Within r2SCAN, Hf4N2PSn (P-6m2) is found to have a reflectance at 450 nm of 57 %, a reflectance at 550 nm of 56 %, a reflectance at 633 nm of 54 % and a reflectance at 650 nm of 55 %. CuFPbSe (P4/nmm) was studied in r2SCAN, where its orientationally averaged effective hole mass (harmonic average) equals 1.085 mₑ, its GH equals 21.86 GPa, its E_Hill equals 59.46 GPa, its C11 equals 116.7 GPa and its C12 equals 47.94 GPa. BaPRh (P2_13) was studied in r2SCAN, where its Vzz at the P nucleus equals 2.22 ×10²¹ V/m² and its P quadrupolar asymmetry parameter ηQ equals 0.00. Pt5ZnP (P4/mmm) was studied in r2SCAN, where its reflectance at 450 nm equals 64 %, its reflectance at 550 nm equals 63 %, its reflectance at 633 nm equals 61 % and its reflectance at 650 nm equals 61 %. Within r2SCAN, GaMg2Rh5Si2 (P4/mbm) is found to have a real dielectric function ε1(633 nm) of -1.4 and an imaginary part of the dielectric function at 633 nm of 17. MgC2O4·2H2O (Fddd) was studied in r2SCAN+rVV10, where its energy above the hull (EAH) equals 40 meV/atom, its cohesive energy (E_coh) equals 4.84 eV per atom and its theoretical density equals 1.95 g/cm³. fluorapatite (calcium fluoride phosphate) was studied in r2SCAN, where its minimum P–O interatomic distance equals 1.54 Å, its minimum Ca–F interatomic distance equals 2.30 Å and its minimum Ca–O interatomic distance equals 2.34 Å. Within r2SCAN, LaIn2Ge2 (P-3m1) is found to have a worst-axis ρ0λ of 92.3 ×10⁻¹⁶ Ω m².